We ran MACE-MPA-0 (machine-learned potential) on K2HfNbO6 [Fm-3m] and found that its cell volume is 557.5 Å³ and its number of atoms in the cell is 40.

When zirconium oxide [C2/m] is calculated with MACE-MPA-0 (machine-learned potential), the conventional cell volume is 369.8 Å³ and the number of atoms in the cell is 24.

When EuY17Ga5SiO36 [Cm] is calculated with r²SCAN, the cell volume is 1601 Å³ and the number of atoms in the cell is 120.

We ran r²SCAN+SOC on rock salt lead(II) selenide and found that its unit cell volume is 233.3 Å³ and its number of atoms in the cell is 8.

We ran PBE on MgZr2Cu3 [P-3m1] and found that its unit cell volume is 101.4 Å³ and its number of formula units Z is 1.

We ran vdW-DF2 on In4PSb3 [P3m1] and found that its volume of the unit cell is 301.1 Å³, its number of formula units Z is 1 and its volume per atom is 37.63 Å³.

We ran rVV10 on InGeTe3 [R-3] and found that its unit cell volume (hexagonal axes, Z = 6) is 987.0 Å³ and its volume per atom is 32.90 Å³.

When PbCaH4 [Pmn21] is calculated with r²SCAN, the cell volume V is 156.3 Å³ and the number of formula units Z is 2.